compound  symmetry  functional  energy above hull [meV/atom]  cohesive energy [eV/atom]  states at Fermi level [per eV per atom]  unenhanced Sommerfeld coefficient [mJ/(mol K²)]  density [g/cm³]  formation energy with spin-orbit coupling [eV/atom]
Li₄PaO₅  I4/m  r²SCAN  63  5.25  0.33  7.7  5.49  -2.594